DFT results

CaNi4Cu (No. 187) was studied in r²SCAN, where its lightness (L*) equals 82, its CIELAB red-green coordinate a* equals 1, its b* value equals 5 and its chroma (C*ab) equals 5.
Within r²SCAN, W2Ir2PtB5 (Imm2) is found to have a calculated bandgap of 0.00 eV.